[r²SCAN+U] KCe2InBr8 (space group P2/m): hole mass (at 6° from the normal to the ab plane) = 1.3 m_e, hole mass (at 6° from a) = 2.2 m_e, hole mass (along b) = 4.7 m_e
[r²SCAN+U] BiCo4O8 (space group C2/m): hole mass (at 19° from the normal to the ab plane) = 0.57 m_e, hole mass (along b) = 1.4 m_e, hole mass (at 19° from a) = 1.8 m_e